Computed values

[r2SCAN] BeMoO4 (P3121, trigonal): highest vibration at Γ, without the longitudinal shift = 1028 cm⁻¹, strongest Raman line between 700 and 1400 cm⁻¹ = 1008 cm⁻¹, scattering efficiency of the strongest Raman line between 700 and 1400 cm⁻¹ = 298.4 10⁻⁹ per cm and steradian, share of the strongest Raman line between 700 and 1400 cm⁻¹ in the spectrum's area = 46 %, scattering efficiency of all the Raman lines between 700 and 1400 cm⁻¹, longitudinal ones aside = 389.1 10⁻⁹ per cm and steradian